Calculated properties

cubic HgYb [Pm-3m]; r²SCAN; ΔE_hull 0.0 meV atom⁻¹; cohesive energy of the solid 1.89 eV/atom; density of states at the Fermi level 0.94 per eV per atom; bare Sommerfeld coefficient 4.42 mJ/(mol K²); calculated density 12.25 g/cm^3; formation energy per atom including spin-orbit coupling -0.720 eV/atom
orthorhombic AuTi2C [Cmcm]; r²SCAN; ΔE_hull 1 meV atom⁻¹; cohesive energy of the solid 5.87 eV/atom; density of states at the Fermi level 0.66 per eV per atom; bare Sommerfeld coefficient 6.20 mJ/(mol K²); calculated density 9.21 g/cm^3; formation energy per atom including spin-orbit coupling -0.783 eV/atom
rhombohedral Ga2AgLa4 [R-3m]; r²SCAN; ΔE_hull 73 meV atom⁻¹; cohesive energy of the solid 3.89 eV/atom; density of states at the Fermi level 1.00 per eV per atom; bare Sommerfeld coefficient 16.45 mJ/(mol K²); calculated density 6.37 g/cm^3
tetragonal Y5GeSe4 [I4/m]; r²SCAN; ΔE_hull 0.0 meV atom⁻¹; cohesive energy of the solid 5.37 eV/atom; density of states at the Fermi level 0.39 per eV per atom; bare Sommerfeld coefficient 9.2 mJ/(mol K²); calculated density 5.69 g/cm^3
V8C7 [P4332]; r²SCAN; ΔE_hull 3 meV atom⁻¹; cohesive energy of the solid 6.69 eV/atom; density of states at the Fermi level 0.51 per eV per atom; bare Sommerfeld coefficient 18.1 mJ/(mol K²); calculated density 5.71 g/cm^3; vs lab value: density = 5480 kg/m³ (cubic)
tetragonal Ir2MgB2 [I4/mmm]; r²SCAN; ΔE_hull 12 meV atom⁻¹; cohesive energy of the solid 6.15 eV/atom; density of states at the Fermi level 0.13 per eV per atom; bare Sommerfeld coefficient 1.55 mJ/(mol K²); calculated density 11.99 g/cm^3; formation energy per atom including spin-orbit coupling -0.461 eV/atom
orthorhombic Ir6ZrMg5 [Cmmm]; r²SCAN; ΔE_hull 34 meV atom⁻¹; cohesive energy of the solid 5.26 eV/atom; density of states at the Fermi level 0.37 per eV per atom; bare Sommerfeld coefficient 10.4 mJ/(mol K²); calculated density 12.4 g/cm^3; formation energy per atom including spin-orbit coupling -0.491 eV/atom
triclinic Fe5Ba2Ge4 [P-1]; r²SCAN; ΔE_hull 112 meV atom⁻¹; cohesive energy of the solid 4.14 eV/atom; density of states at the Fermi level 0.34 per eV per atom; bare Sommerfeld coefficient 8.7 mJ/(mol K²); calculated density 6.19 g/cm^3